We ran r2SCAN on ScAl20N19 (P3m1, #156) and found that its difference in reflectivity between polarization directions at a wavelength of 555 nm is 13 points.